Computed values

Task: estimate the r²SCAN result for KCuIn2S4 (I-4m2).
Answer: conventional cell volume 380.6 Å³ and number of formula units Z 2

Q: What does r²SCAN give for MnPd6Zn5 (Cmmm)?
A: The unit cell volume is 338.2 Å³, the number of atoms in the cell is 24 and the volume per atom is 14.09 Å³.

Task: estimate the GGA-PBE result for Gd2Zn2O2S3 (I-4m2).
Answer: unit-cell volume (Z = 2) 331.9 Å³

Task: estimate the HSEsol result for LiBiSe2 (P41212).
Answer: unit cell volume (16 atoms) 378.2 Å³

Task: estimate the r²SCAN result for Zr2IrAu (Amm2).
Answer: unit cell volume 154.8 Å³ and number of formula units Z 2

Task: estimate the rev-vdW-DF2 result for ZrTa2C3 (P-3m1).
Answer: cell volume V (12 atoms) 139.8 Å³

Q: What does optB88-vdW give for PbSnO2 (P4mm)?
A: The cell volume is 83.33 Å³ and the number of formula units Z is 1.

Q: What does LDA give for TaSn4S9Se (P3m1)?
A: The unit-cell volume (Z = 1) is 316.6 Å³.

Q: What does r2SCAN+rVV10 give for Nd2Sn3Sb5 (I4/mmm)?
A: The volume of the unit cell (20 atoms) is 614.0 Å³.

Task: estimate the GGA-PBEsol result for B33 ZrPd.
Answer: unit-cell volume 148.2 Å³ and number of formula units Z 4

Q: What does r²SCAN give for KRh4Ge6 (I-42m)?
A: The unit cell volume (Z = 2) is 392.3 Å³.

Task: estimate the optPBE-vdW result for Bi2Te3 (R-3c).
Answer: cell volume (hexagonal axes) 1187 Å³, number of atoms in the cell 30 and volume per atom 39.56 Å³

Task: estimate the r2SCAN+D4 result for RbCu2VS4 (Ama2).
Answer: unit cell volume (Z = 4) 716.5 Å³

Task: estimate the r2SCAN+rVV10 result for TlLuZr2S6 (P63/mcm).
Answer: volume of the unit cell (20 atoms) 551.8 Å³

Q: What does HSE give for AlAu3O6 (C2/m)?
A: The unit cell volume (20 atoms) is 244.8 Å³.

Task: estimate the HSE result for Ca3Cu12MgO16 (Fm-3).
Answer: unit cell volume (128 atoms) 1352 Å³